{"compound": "ScNi2Zn3", "space_group": "P6/mmm", "method": "r2SCAN", "absorption of a small sphere in water (400 to 700 nm) [μm²/μm³]": 16, "absorption of a small sphere in water (700 to 1350 nm) [μm²/μm³]": 6.4}
{"compound": "Sc4SbAs2Se", "space_group": "P2/m", "method": "r2SCAN", "reflectance (450 nm) [%]": 38, "reflectance (550 nm) [%]": 36, "reflectance (633 nm) [%]": 37, "reflectance (650 nm) [%]": 37}
{"compound": "Hf2WPd", "space_group": "P4/mmm", "system": "+4.5% uniaxial strain along [110]", "method": "LDA", "density of states within about 0.2 eV of the Fermi level [states/eV per atom]": 0.744, "mean Fermi velocity [10⁵ m/s]": 3.863}
{"compound": "Rb3La3USe8", "space_group": "R-3m", "method": "r²SCAN+rVV10", "mean electron effective mass [electron masses]": 20.00}
{"compound": "CdZnS2", "space_group": "Pna21", "system": "cadmium-on-zinc antisite defect, in the growth limit that most favours this defect", "method": "r²SCAN with HSE06 band edges", "formation energy with Fermi level at valence band top (charge 0) [eV]": 0.13}
{"compound": "MgNi4O8", "space_group": "R-3m", "system": "600 K", "method": "r²SCAN+U", "lattice thermal conductivity [W/(m K)]": 14, "isotopically pure lattice thermal conductivity [W/(m K)]": 15, "lattice thermal conductivity in 100 nm grains [W/(m K)]": 10, "lattice thermal diffusivity [mm²/s]": 4.0, "isochoric heat capacity [MJ/(m³ K)]": 3.60, "heat capacity weighted anharmonic linewidth percent of frequency": 1.5}
{"compound": "CdSe2O5", "space_group": "C2/c", "method": "r2SCAN", "energy above hull [meV/atom]": 0.0, "cohesive energy [eV/atom]": 3.52, "density [g/cm³]": 4.79}
{"compound": "CaB2S3O13", "space_group": "P21/m", "system": "hole transport", "method": "r²SCAN+SOC", "remark": "The holes are so heavy that they may hop rather than move in bands, which the calculation assumes", "highest power factor over relaxation time (300 K) [×10¹⁰ W/(m K² s)]": 7.5}
{"compound": "Pb4Cd2Se3S3", "space_group": "Pmmm", "system": "1 + 1 superlattice", "method": "PBEsol", "formation energy [eV per atom]": -0.5}
{"compound": "Mn2CoAu", "space_group": "P4/mmm", "method": "r2SCAN", "unscreened plasma energy of free electrons [eV]": 4.00, "least unscreened plasma energy over polarisations [eV]": 1.90, "lowest plasmon [eV]": 12.51, "sunlight absorbed by an opaque piece [%]": 42, "daylight through a 10 nm film [%]": 23, "width of hyperbolic range [eV]": 0.15}
{"compound": "ZnInGaO4", "space_group": "R3m", "system": "vacant gallium site, in the growth limit that most favours this defect", "method": "r²SCAN with HSE06 band edges", "remark": "further charges may be stable", "formation energy with Fermi level at valence band top (charge -2) [eV]": 8.34, "formation energy with Fermi level at valence band top (charge -3) [eV]": 10.44}
{"compound": "LuScO3", "space_group": "P63cm", "method": "r²SCAN, without spin-orbit coupling, over all directions", "mean electron effective mass [electron masses]": 0.98}
{"compound": "Al2WMo", "space_group": "P4mm", "method": "PBEsol", "lowest optical phonon at the zone centre (negative if imaginary) [cm⁻¹]": 176.5, "resistivity from phonons at 300 K (in the basal plane) [μΩ cm]": 12.11, "resistivity from phonons at 300 K (along c) [μΩ cm]": 25.79, "electron-phonon coupling constant λ": 0.285, "electrons' mean free path at 300 K [nm]": 9.827}
{"compound": "Ti2VO4", "space_group": "Imma", "method": "r2SCAN", "largest atomic moment [μB]": 2.01, "magnetisation [T]": 0.15, "size of the spin polarisation at Fermi level [%]": 100}
{"compound": "AuHfTiO5", "space_group": "P2/m", "method": "r²SCAN+U", "volume [Å³ per atom]": 13}
{"compound": "TaW6", "space_group": "R-3m", "method": "EAM (force field)", "remark": "without LO-TO splitting", "highest zone-center phonon frequency [cm⁻¹]": 199}